Compound & Space group & Case & Theory & Strain energy [meV per atom] & Uniaxial stress (+ tensile, − compressive) [GPa] \\
\hline
TiSiC$_2$ & P3m1 & +0.75% uniaxial strain parallel to [11-20] & r²SCAN & 0.540 & 2.042 \\